Simulation summary

Task: estimate the DFT-HSE06 result for Ga on In's site in BiIn2GaS6 (P21/m) (site 2e at 0.24 0.25 0.78).
Answer: transition level above valence band (0/-1) 2.70 eV and transition level below conduction band (0/-1) 0.02 eV

Task: estimate the BEEF-vdW result for Bi substituting for P in YCo2P2 (P-3m1) (1 in 12).
Answer: density of states within about 0.4 eV of the Fermi level 0.698 states/eV per atom

Q: What does DFT (LDA) give for C4H5N2O3P (P2_1/c) (at 2 GPa) (remark: doubtful)?
A: The hole mass (harmonic mean over directions) is 2.486 m_e.

Q: What does DFT-HSE06 give for V(Pt) in PtN2S2 (C2/m) (remark: further charges may be stable)?
A: The transition level above valence band (+1/0) is 0.72 eV, the transition level below conduction band (+1/0) is 1.95 eV, the transition level above valence band (0/-1) is 2.23 eV, the transition level below conduction band (0/-1) is 0.44 eV, the transition level above valence band (-1/-2) is 2.42 eV and the transition level below conduction band (-1/-2) is 0.25 eV.

Q: What does HSE06 + spin-orbit coupling give for BiRhSe (P213)?
A: The undoped Seebeck coefficient with scattering by density of states (300 K) is 777 μV/K, the undoped Seebeck coefficient with scattering by density of states (600 K) is 378 μV/K and the undoped Seebeck coefficient with scattering by density of states (900 K) is 234 μV/K.

Q: What does r2SCAN+rVV10 give for rubidium lithium indium bromide (RbLiInBr3) (P2_1/m)?
A: The energy above hull is 50 meV/atom, the cohesive energy is 3.03 eV/atom and the density is 3.50 g/cm³.

Task: estimate the SevenNet-l3i5 (machine-learned potential) result for MoRu3Si4 (R3).
Answer: bulk modulus 151 GPa

Task: estimate the r2SCAN+rVV10 result for Ag2SiTe3 (Cmc21) (at 300 K).
Answer: median free path (heat carriers) 27 nm, median speed (heat carriers) 1.4 km/s and median lifetime (heat carriers) 21 ps